First-principles data

Crystal	Symmetry	Case	Theory	Result
RbK₄CuAs₂	R-3m, No. 166	using the RbK₄CuSb₂ cell parameters	HSE06	calculated band-gap energy 0.76 eV
MgHgSn2As2P2	C2	-	MACE-MPA-0 (machine-learned potential)	transverse elastic wave velocity in the polycrystal 1.719 km/s; Debye temperature derived from elastic moduli 192.2 K